r2SCAN meta-GGA predicts that rhombohedral tetraaluminium tricarbide has a u_rms of Al along c at 298 K of 0.061 angstrom, a u_rms of Al perpendicular to c at 298 K of 0.065 angstrom, a u_rms of C along c at 298 K of 0.062 angstrom and a u_rms of C perpendicular to c at 298 K of 0.062 angstrom.
r2SCAN+U predicts that Rb2MnF4 [I4/mmm] has a u_rms of Rb along c at 298 K of 0.115 angstrom, a u_rms of Rb perpendicular to c at 298 K of 0.133 angstrom, a u_rms of Mn along c at 298 K of 0.102 angstrom, a u_rms of Mn perpendicular to c at 298 K of 0.088 angstrom, a u_rms of F along c at 298 K of 0.131 angstrom and a u_rms of F perpendicular to c at 298 K of 0.140 angstrom.